Simulation summary

## Ag$_{4}$Mg$_{2}$ScY [R$\bar{3}$m, #166]
r2SCAN results
C$_{11}$: 118 GPa
C$_{12}$: 56.4 GPa
C$_{13}$: 55.6 GPa
C$_{33}$: 107 GPa
C$_{44}$: 23.6 GPa
C$_{14}$: -9.3 GPa

## BeGeAs2 [I-42d]
r2SCAN results
κ$_{L}$ along the highest-κ direction at room temperature (r2SCAN, BTE): 46.39 W/m·K

## CuDyPb [P6$_{3}$mc, #186], n-type conduction
r2SCAN with spin–orbit coupling results
remark: The undoped crystal's own electrons and holes change the coefficient by 10 μV/K or more up to 10²¹ per cm³ at 300 K, up to 10²¹ at 600 K and up to 10²¹ at 900 K, and the second set's often at heavier doping and lower temperature too. Those values hang on the overlap, and on giving electrons and holes the same relaxation time. r2SCAN can close a real gap. In the DFT code and without spin-orbit coupling, HSE06 gives these bands no gap
thermopower at 600 K for a doping level of 1e+18 cm⁻³: -27 uV/K
thermopower at 600 K for a doping level of 1e+19 cm⁻³: -27 uV/K
thermopower at 600 K for a doping level of 1e+20 cm⁻³: -28 uV/K
thermopower at 600 K for a doping level of 1e+21 cm⁻³: -29 uV/K

## BaSnF6 [R-3], F vacancy
r2SCAN with HSE06 band edges results
zero-phonon line (ZPL) for hole capture at q = 0: 5.30 eV
d$_{FC}$ (hole capture, initial charge state 0): 2.28 eV
mean phonon energy of the q → q + 1 hole-capture transition with q = 0: 40 meV
S (Huang–Rhys, lower bound) for h⁺ capture at q = 0: 56.9
classical barrier for nonradiative hole capture in charge state 0: 1.00 eV
E$_{em}$ (radiative h⁺ capture, initial charge 0): 3.02 eV

## F$_{3}$Sc [P6/mmm, #191], n-type conduction
r2SCAN with spin–orbit coupling results
thermopower at 900 K for a doping level of 1e+18 cm⁻³: -814 uV/K
thermopower at 900 K for a doping level of 1e+19 cm⁻³: -616 uV/K
thermopower at 900 K for a doping level of 1e+20 cm⁻³: -418 uV/K
thermopower at 900 K for a doping level of 1e+21 cm⁻³: -221 uV/K

## GaInLa$_{2}$O$_{6}$ [P2$_{1}$/c, #14]
r2SCAN results
distance to the convex hull: 24 meV atom⁻¹
cohesive energy (E$_{coh}$): 5.88 eV atom⁻¹
volumetric mass density: 7.15 g cm⁻³

## Pd$_{2}$Pt$_{9}$Ti [P4/mmm, #123]
r2SCAN results
N(E$_{F}$) with SOC: 1.10 per eV per atom

## AtFRb [I4/mmm, #139]
r2SCAN+rVV10 shifted to the HSE06 gap results
zero-frequency electronic refractive index: 1.94
clamped-ion dielectric permittivity ε(∞): 3.76
refractive index at 589 nm: 2.06
long-wavelength birefringence: 0.553
birefringence (λ = 589 nm): 0.641
E$_{onset}$ (direct absorption, α = 1/μm): 2.06 eV